Calculated properties

When the (101) surface of HoPd2Ge2 (space group I4/mmm) (ending in half a plane of Ho over Pd) is calculated with r²SCAN, the direction-averaged surface stress (tensile positive) is 1.0 N/m.